Calculated properties

r2SCAN+rVV10 gives Cs<sub>5</sub>I<sub>4</sub>F (space group I4, No. 79) an energy above hull of 83 meV/atom, a cohesive energy of 3.00 eV/atom, a density of 3.99 g/cm³ and a formation energy with spin-orbit coupling of -1.933 eV/atom. r2SCAN+U predicts that Sm<sub>3</sub>FeO<sub>6</sub> (space group Cmc2<sub>1</sub>, No. 36) (remark: 4f levels left out) has an energy above hull of 9 meV/atom, a density of 6.99 g/cm³ and a net moment without 4f moments of 5 μB per formula unit. r2SCAN+U predicts that Cs2Cu3NiF10 (space group P-1) has an energy above hull of 0.0 meV/atom and a density of 4.78 g/cm³. r2SCAN+rVV10 predicts that Cs<sub>2</sub>NbCl<sub>4</sub>F<sub>2</sub> (space group C2/m, No. 12) has an energy above hull of 0.0 meV/atom, a cohesive energy of 4.20 eV/atom and a density of 3.50 g/cm³. r2SCAN+U gives TlPu(CO<sub>3</sub>)<sub>2</sub> (space group C2/c, No. 15) an energy above hull of 0.0 meV/atom and a density of 6.53 g/cm³. r2SCAN+rVV10 predicts that RbAuI<sub>2</sub> (space group R-3m, No. 166) has an energy above hull of 169 meV/atom, a cohesive energy of 2.62 eV/atom, a density of 3.82 g/cm³ and a formation energy with spin-orbit coupling of -0.700 eV/atom. r2SCAN+U+rVV10 predicts that Cs<sub>2</sub>CaVCl<sub>6</sub> (space group Fm-3m, No. 225) has an energy above hull of 14 meV/atom and a density of 3.39 g/cm³. DFT (r2SCAN) gives Ba<sub>2</sub>CaSi<sub>2</sub>O<sub>6</sub> (space group R-3m, No. 166) an energy above hull of 108 meV/atom, a cohesive energy of 5.99 eV/atom and a density of 4.28 g/cm³. r2SCAN+rVV10 predicts that Ca6Sb3As (space group P21/c) has an energy above hull of 73 meV/atom, a cohesive energy of 3.66 eV/atom, a density of 3.39 g/cm³ and a formation energy with spin-orbit coupling of -1.190 eV/atom. r2SCAN+U gives Na<sub>2</sub>NiSi<sub>4</sub>O<sub>10</sub> (space group P-1, No. 2) an energy above hull of 7 meV/atom and a density of 2.92 g/cm³. r2SCAN+rVV10 predicts that C6H14ClGdN10O7 (space group P-1) has an energy above hull of 186 meV/atom, a cohesive energy of 4.57 eV/atom and a density of 2.31 g/cm³. r2SCAN+rVV10 predicts that CaHgGa<sub>2</sub>Cl<sub>8</sub> (space group R-3, No. 148) has an energy above hull of 51 meV/atom, a cohesive energy of 3.22 eV/atom, a density of 3.39 g/cm³ and a formation energy with spin-orbit coupling of -1.585 eV/atom.